Simulation summary

compound & space group & system & functional & remark & result \\
\hline
Ga2Mg2Zn15 & No. 166 & - & r²SCAN & - & theoretical Eg 0.00 eV \\
Ge6Se3SnTe4 & No. 8 & neutral vacant Se site (VSe) (site 1 of 3), 42-atom host supercell, chemical potentials taken from the elemental phases & DFT-LDA & doubtful: it includes the strain energy of another functional's geometry & formation energy E_f 2.96 eV \\
BaMn2Si2O7 & C2/c & - & r2SCAN+U & - & effective mass of holes in a direction inclined at 2° to [10−1] 16 m_0; mh* along b 32 m_0 \\
Br6CuU & No. 5 & - & r2SCAN+rVV10 shifted to the HSE06 gap & - & RI (long-wavelength limit) 2.18; high-frequency dielectric constant 4.74; 589 nm refractive index 2.20; optical anisotropy Δn in the long-wavelength limit 0.286; 589 nm birefringence 0.205; direct absorption onset at α = 1 μm⁻¹ 1.90 eV \\
Ag2SnTe3 & No. 36 & - & r2SCAN+rVV10 & - & energy difference ΔE (non-polar reference minus polar structure) 94.6 meV per atom \\
AuI3Sr3 & No. 11 & - & r2SCAN+rVV10 & - & volume per atom 39.9 Å³/atom \\
CaTiTeO6 & P312 & F on O's site & HSE & - & E(+/-) - E_VBM 3.34 eV; E_CBM - E(+/-) 0.95 eV \\
La2OS2 & No. 62 & - & HSE & - & high-frequency dielectric constant 5.27; optical index n 2.30; n_max − n_min 0.108; normal-incidence reflectivity from ε∞ 0.155; clamped-ion polarisability 16.4 Å³ per formula unit \\
MnS2Se2Ti2 & No. 12 & - & r²SCAN & - & compression modulus 64 GPa \\
HoOs4Sc & No. 186 & - & r²SCAN & - & compression modulus 240 GPa \\
CuAu-type As2GaIn & - & - & r2SCAN with spin-orbit coupling & - & coefficient of the k-linear term in the conduction-band-edge spin splitting calculated with r2SCAN 0.07 eV Å; Rashba character of the spin texture around the conduction band minimum in r²SCAN 0.00 %; single-axis share of the spin texture at the conduction band minimum in r²SCAN 50 %; overall proportion of CBM spin polarization along one axis from r2SCAN 50 %; r2SCAN VBM valley splitting 0.000 meV \\
C12H6Li2O4 & No. 14 & vacant O site (VO), Wyckoff 4e, x = 0.1, y = 0.67, z = 0.57, equilibrated with the competing phases the compound would decompose into & r2SCAN+rVV10 with HSE06 band edges & - & defect formation enthalpy with the Fermi energy at midgap 2.74 eV \\
BW & No. 63 & spin-orbit: if heavy & Eliashberg theory (on r2SCAN's linear response, with PBEsol's spin-orbit correction) & - & coherence length ξ of the defect-free superconductor from r2SCAN, with any correction for spin-orbit interaction 39 nm; superconducting gap variation across the Fermi surface (r2SCAN, SOC-corrected where applicable) 36 %; electron–phonon coupling constant times mean square phonon energy (r2SCAN, including any spin–orbit correction) 813 meV² \\
FO12Se4Y3 & No. 173 & 300 K & r²SCAN & - & lattice thermal conductivity along the a axis within a single 100 nm grain 0.83 W/m-K; lattice contribution to the thermal conductivity along b within one grain of size 100 nm 0.83 W/m-K; κL along c in a single 100 nm grain 1.2 W/m-K \\
AlCa2Pt7Si3 & No. 119 & - & r²SCAN & - & 11 component of the elastic stiffness tensor in Voigt notation 226 GPa; 12 component of the elastic stiffness tensor in Voigt notation 119 GPa; 13 component of the elastic stiffness tensor in Voigt notation 125 GPa; 33 component of the elastic stiffness tensor in Voigt notation 224 GPa; 44 component of the elastic stiffness tensor in Voigt notation 56.4 GPa; 66 component of the elastic stiffness tensor in Voigt notation 76.1 GPa \\
Al3Re4 & No. 139 & - & r2SCAN, Reuss's bound at 300 K & - & Reuss bulk modulus KR at 300 K (r2SCAN) 241.9 GPa \\
HfSn3S8 & P2 & - & HSE & - & ΔH_mix relative to SnS2 (Pbcn) and HfS2 (Pbcn) 3.187 meV per atom \\
AgGa3Zn & No. 63 & - & r²SCAN & - & volume per atom 17.7 Å³/atom \\
IrSSn & No. 14 & (010) facet, Sn-terminated, with S beneath & r²SCAN & - & surface formation energy 1.40 J/m2 \\
AmO6RaSbSr & No. 2 & - & r²SCAN & - & avg. Bader vol. (Ra) 25.2 Å³; avg. Bader vol. (Sr) 17.9 Å³; avg. Bader vol. (Am) 16.9 Å³; avg. Bader vol. (Sb) 9.0 Å³; avg. Bader vol. (O) 14.3 Å³ \\
PtSi2SrZn & No. 119 & - & r²SCAN & - & average QTAIM charge of Sr 1.36 e; average QTAIM charge of Pt -1.34 e; average QTAIM charge of Zn 0.21 e; average QTAIM charge of Si -0.12 e \\
AlB2Ga2Sb5 & No. 160 & - & HSE & - & heat of formation 0.14 eV atom⁻¹ \\
CuGdSi2 & No. 63 & 155Gd Mössbauer spectrum & r²SCAN & - & gadolinium isomer shift δIS (rel. to source in SmPd3 matrix) 0.63 mm/s; signed quadrupole coupling constant (QCC) of Gd 0.12 mm/s; main component Vzz of the EFG tensor at Gd 0.27 ×10²¹ V/m²; Gd-site field-gradient asymmetry parameter 0.78 \\
N3ScW & No. 26 & - & HSE & - & theoretical Eg 2.30 eV \\
AgCaO2 & No. 12 & - & r²SCAN & - & volume per atom 13.4 Å³/atom \\
BaMgVF7 & P21/c & - & r2SCAN+U & - & V local moment 1.50 Bohr magnetons \\
AsPd8Sn2 & No. 123 & (113) facet & DFT-LDA & - & workfunction 5.07 eV \\
Ir2La6PdRu & No. 146 & - & r²SCAN & - & ratio of absorption cross-section to particle volume for a small sphere suspended in water at wavelengths of 400 to 700 nm 14 μm²/μm³; ratio of absorption cross-section to particle volume for a small sphere suspended in water at wavelengths of 700 to 1350 nm 5.8 μm²/μm³ \\
AgAu2BaZn2 & No. 164 & - & r²SCAN & - & 11 component of the elastic stiffness tensor in Voigt notation 114 GPa; 12 component of the elastic stiffness tensor in Voigt notation 65.7 GPa; 13 component of the elastic stiffness tensor in Voigt notation 41.1 GPa; 33 component of the elastic stiffness tensor in Voigt notation 86.6 GPa; 44 component of the elastic stiffness tensor in Voigt notation 23.2 GPa; 14 component of the elastic stiffness tensor in Voigt notation -1.3 GPa \\
NaLaZr2O6 & P4/mmm & - & r²SCAN & - & volume per atom 13.9 Å³/atom \\
MgPd3 & No. 139 & - & r²SCAN & - & 11 component of the elastic stiffness tensor in Voigt notation 178 GPa; 12 component of the elastic stiffness tensor in Voigt notation 119 GPa; 13 component of the elastic stiffness tensor in Voigt notation 130 GPa; 33 component of the elastic stiffness tensor in Voigt notation 173 GPa; 44 component of the elastic stiffness tensor in Voigt notation 74.8 GPa; 66 component of the elastic stiffness tensor in Voigt notation 66.8 GPa \\
BiSb3Te6 & R-3m & Bi on Sb's site, in the growth that favours it most & r2SCAN+rVV10 with HSE06 band edges & - & E_f(q = 0, EF = E_VBM) 0.00 eV \\